orthorhombic FeNi₂Si₈Sm₄ [#25] by DFT (PBE) -> conventional cell volume 267.1 Å³, number of atoms in the cell 15
orthorhombic O₄PbSr₂ [#64] by DFT (PBEsol) -> conventional cell volume 447.5 Å³, number of atoms in the cell 28
LaTlSeTe [P-6m2] by DFT (PBEsol) -> conventional cell volume 266.3 Å³, number of formula units Z 2
orthorhombic B₈TaZr [#38] by r2SCAN meta-GGA -> conventional cell volume 170.8 Å³, number of atoms in the cell 20, volume per atom 8.540 Å³
trigonal Ca₃P₂ [#164] by DFT (PBEsol) -> conventional cell volume 126.5 Å³, number of atoms in the cell 5, volume per atom 25.30 Å³
orthorhombic PbRh₆Sn [#65] by PET-MAD-S 1.6 (machine-learned potential) -> conventional cell volume (16 atoms) 245.9 Å³
monoclinic Cs₂PaPu₂Se₆ [#12] by r2SCAN+rVV10 -> conventional cell volume (Z = 2) 796.2 Å³
tetragonal AgAs₄Ba₂Cu₂Li [#115] by r2SCAN meta-GGA -> conventional cell volume (Z = 1) 211.6 Å³
tetragonal BaFSbZn [#129] by r2SCAN meta-GGA -> conventional cell volume (Z = 2) 193.6 Å³, volume per atom 24.20 Å³
cubic MgRh₂Si [#225] by vdW-DF-C09 -> conventional cell volume 212.7 Å³, number of atoms in the cell 16, volume per atom 13.29 Å³
hexagonal CSn [#186] by DFT (PBEsol) -> conventional cell volume 126.8 Å³, number of formula units Z 4
trigonal AgAs₂LaZn [#156] by r2SCAN+rVV10 -> conventional cell volume 112.4 Å³, number of atoms in the cell 5, volume per atom 22.49 Å³
monoclinic AgO₆PSc₂ [#14] by r2SCAN+rVV10 -> conventional cell volume (40 atoms) 475.2 Å³
tetragonal CuO₄Sc₂ [#139] by MACE-MPA-0 (machine-learned potential) -> conventional cell volume (14 atoms) 152.9 Å³, volume per atom 10.92 Å³
cubic GaLuOSc₆ [#216] by r2SCAN meta-GGA -> conventional cell volume (Z = 4) 753.8 Å³, volume per atom 20.94 Å³
zinc-blende NNb [#216] by DFT (PBE) -> conventional cell volume 108.0 Å³, number of atoms in the cell 8, volume per atom 13.50 Å³
Y2TiFe3Ge4 [C222] by MACE-MPA-0 (machine-learned potential) -> conventional cell volume (20 atoms) 335.7 Å³
Ag24RuP23S24 [Cm] by r2SCAN meta-GGA -> conventional cell volume (Z = 2) 2994 Å³
CuAl2-type BMn₂ by r2SCAN+D3 -> conventional cell volume (Z = 4) 108.5 Å³
rhombohedral GdO₁₂Tc₃ [#161] by r2SCAN meta-GGA -> conventional cell volume (hexagonal axes, Z = 6) 2076 Å³
hexagonal Co₃In₃Pd₂ [#189] by DFT (PBEsol) -> conventional cell volume 128.4 Å³, number of formula units Z 1
monoclinic CaO₅Sc₃ [#12] by DFT (PBE) -> conventional cell volume 430.6 Å³, number of formula units Z 4
tetragonal CaLa₂P₂ [#139] by r2SCAN meta-GGA -> conventional cell volume 315.0 Å³, number of formula units Z 2
monoclinic CdMg₅Se₆ [#8] by DFT (PBEsol) -> conventional cell volume (24 atoms) 635.1 Å³, volume per atom 26.46 Å³
monoclinic CaGePd [#14] by HSE12s -> conventional cell volume (Z = 4) 248.5 Å³
ringwoodite (Mg₂O₄Si) by SOGGA11 -> conventional cell volume (56 atoms) 536.8 Å³
tetragonal SeTi₃ [#82] by DFT (PBEsol) -> conventional cell volume 504.6 Å³, number of formula units Z 8
hexagonal BFe₆Ga₂ [#189] by r2SCAN meta-GGA -> conventional cell volume 104.1 Å³, number of atoms in the cell 9
In2NAs [P-4m2] by PBE+D3(BJ) -> conventional cell volume (4 atoms) 86.61 Å³
Ti2MoAl [Fm-3m] by r2SCAN meta-GGA -> conventional cell volume 254.1 Å³, number of atoms in the cell 16, volume per atom 15.88 Å³
trigonal C₂TiW [#156] by PET-OMat-S (machine-learned potential) -> conventional cell volume (12 atoms) 142.1 Å³
orthorhombic GeHfO₈Sn₂ [#35] by r2SCAN meta-GGA -> conventional cell volume (Z = 2) 276.0 Å³, volume per atom 11.50 Å³